Computed values

Hf2Nb3P2 (C2/m) by r2SCAN → shear modulus 85.9 GPa, E 222 GPa, negative ratio of transverse to axial strain 0.29, mass per unit volume 9.54 g/cm^3, bulk modulus −V(∂P/∂V) 177 GPa, universal anisotropy index A^U 0.39
amorphous B12Co38Fe50 alloy by r2SCAN (remark: a learned potential made the glass) → dens. 7.91 g/cm^3
VW2Mo (F-43m) by r2SCAN → N(EF) with SOC 0.44 per eV per atom
BaCa8 (I4/mmm) by r2SCAN → B/G 1.90, longitudinal speed of sound 3.82 km s⁻¹, shear wave velocity 2.12 km s⁻¹, average acoustic velocity 2.36 km s⁻¹, Debye characteristic temperature 197 K, minimum lattice thermal conductivity 0.35 W/(m K)
Rb3H6TeO6Cl3 (R-3c) by r2SCAN → E_hull 0.0 meV/atom, cohesive energy of the solid 3.49 eV/atom, mass per unit volume 3.03 g/cm^3, DFT+SOC formation energy -1.406 eV/atom
a-Al2O3-ZrO2 (49.3 mol% Al2O3, balance ZrO2) by r²SCAN+rVV10 (remark: a learned potential made the glass) → dens. 4.10 g/cm^3
MnNiRh4Ga2 (P4/mmm) by r2SCAN → Fermi-level DOS projected onto Mn 3d orbitals (per eV per Mn atom) 0.14, Fermi-level DOS projected onto Ni 3d orbitals (per eV per Ni atom) 0.82, Fermi-level DOS projected onto Rh 4d orbitals (per eV per Rh atom) 0.24, Fermi-level DOS projected onto Ga 4s orbitals (per eV per Ga atom) 0.014, Fermi-level DOS projected onto Ga 4p orbitals (per eV per Ga atom) 0.092
silver(II) chloride (C2/m) by r²SCAN+rVV10 → Ag 4d PDOS per atom integrated over occupied states 9.5, centre of gravity of the occupied Ag 4d states with respect to the top of the valence band -3.37 eV, Cl 3p PDOS per atom integrated over occupied states 5.4, centre of gravity of the occupied Cl 3p states with respect to the top of the valence band -2.62 eV
CaGeO3 (P-1), self-trapped hole by r2SCAN → polaron binding energy 1.03 eV, height of the level above the top of the valence band 2.88 eV, strain energy of the distorted lattice 1.85 eV
a-Ga12Se74Te14 by r²SCAN+rVV10 (remark: a learned potential made the glass) → mass density ρm 4.658 g/cm^3, E 16.945 GPa, average atomic coordination 2.373, average bond distance 2.451 angstrom, ΔE_form -0.105 eV/atom
Sr2Rh5Zn5 (Pmmm) by r2SCAN → shear modulus 52.7 GPa, E 137 GPa, negative ratio of transverse to axial strain 0.30, mass per unit volume 8.09 g/cm^3, bulk modulus −V(∂P/∂V) 114 GPa, universal anisotropy index A^U 0.20
NiIrSi (001) (Pnma), spin polarisation off by r2SCAN → γ_surf 2.11 J m-2
film of Cu(110) on Ni2Ge(100) by r²SCAN+rVV10 → ideal work of separation (W_sep) 3.00 J m-2, shortest interatomic distance across the interface 2.35 angstrom, CPD -0.285 eV
cubic trivanadium silicide (100), terminated by a half-occupied layer of V over V2Si by r2SCAN → mean of the two principal surface stresses (tension positive) 2.5 N/m
Zr5Ti7O24 (Pc), native Ti interstitial, at the chemical potential limit most favorable to the defect by r²SCAN with HSE06 band edges → defect formation energy ΔHD,q (q = +4, EF = EV) -13.06 eV, defect formation energy ΔHD,q (q = +3, EF = EV) -9.53 eV, defect formation energy ΔHD,q (q = +2, EF = EV) -5.93 eV, defect formation energy ΔHD,q (q = +1, EF = EV) -1.95 eV
Mg4In5Sn2 (P2/m) by r2SCAN → real part of the dielectric function at 633 nm -31, imaginary part of the dielectric function at 633 nm 17
film of SrZn2P2(10-11) on AlInN2(100) [wurtzite (11-20)] by r²SCAN+rVV10 → ideal work of separation (W_sep) 1.47 J m-2, shortest interatomic distance across the interface 1.94 angstrom, interfacial dipole -0.48 eV
dicesium oxalate (P2_1/c), H in an interstitial position by r²SCAN with HSE06 band edges → (+1/-1) level relative to the valence band maximum 3.07 eV, (+1/-1) level's depth below the conduction band minimum 2.84 eV
TaNb (Cmmm) by r2SCAN → electric field gradient Vzz at Ta 3.38 ×10²¹ V/m², asymmetry parameter of the electric field gradient at Ta 0.60, magnitude of the Ta quadrupole coupling constant 259 MHz, highest nuclear quadrupole resonance frequency of tantalum 53.5 MHz, electric field gradient Vzz at Nb -1.16 ×10²¹ V/m², asymmetry parameter of the electric field gradient at Nb 0.45
Y2Co3Si5 (C2/c), (010) surface, ending in Si over Si and Y2Co2 by r2SCAN → γ_surf 1.49 J m-2
Zr6GaSn (Pm-3) by r2SCAN → average partial charge on zirconium by Bader partitioning 0.55 e, average partial charge on gallium by Bader partitioning -1.59 e, average partial charge on tin by Bader partitioning -1.71 e
Sc4GeTe3 (Cmmm) by r²SCAN+rVV10 → mass per unit volume 5.45 g/cm^3, ΔE vs. competing phases 13 meV/atom, cohesive energy of the solid 4.84 eV/atom, total DOS at the Fermi energy 0.48 per eV per atom
BaPtAuSn2 (P4/nmm), (001) surface, ending in half a plane of Ba over Sn and, on the other side, ending in half a plane of Ba over Pt by r2SCAN → average surface formation energy 0.92 J m-2, half the trace of the mean surface stress tensor (tensile positive) 0.0 N/m
wurtzite gallium mononitride, Be dopant on a Ga site by r²SCAN with HSE06 band edges → (0/-1) level relative to the valence band maximum 0.14 eV, (0/-1) level's depth below the conduction band minimum 3.06 eV [experiment: GaN (P63mc): defect level above the valence band 1.1 eV (for Be, acceptor, approximate, from broad PL band assuming conduction band to acceptor recombination, photoluminescence); GaN (wurtzite, P63mc): defect level above the valence band 250 meV (for Be, acceptor, Ga site)]
double perovskite Ca2CrSbO6 by r²SCAN+U → percentage change in lattice constant a for a volume change of 1% 0.34, percentage b-axis strain at 1% volumetric strain 0.32, percent expansion of the c axis for 1% volume expansion 0.35
Ba2Zn3Ga4Sn (P-4m2) by r2SCAN → ratio of absorption cross-section to particle volume for a small sphere suspended in water at wavelengths of 400 to 700 nm 13 μm²/μm³, ratio of absorption cross-section to particle volume for a small sphere suspended in water at wavelengths of 700 to 1350 nm 6.3 μm²/μm³
Na3Cr3SiSe8 (R-3m) by r2SCAN → energy offset ΔE to the next same-spin valence band 0.00 eV
HfMnNiAl5 (I4mm) by r2SCAN → net magnetization 0.31 T, DOS spin polarization at EF -62 %
In4Se3S (R3m), +2% isotropic strain within the (0001) plane by rVV10 → lowest optical-branch frequency at the BZ center (negative for an imaginary mode) 20.77 cm-1
BaCu2O4 (Cmmm), start: r²SCAN by GW (G₀W₀@r²SCAN) → theoretical bandgap 2.64 eV
Na2NiNpO6 (I4/mmm) by r²SCAN+U → formation energy from the elements -2.06 eV/atom
MgZnSe2 (P3m1) by WC (remark: doubtful: it includes the strain energy of another functional's geometry) → relative total energy (P-4m2 phase taken as zero) 2.99 meV/atom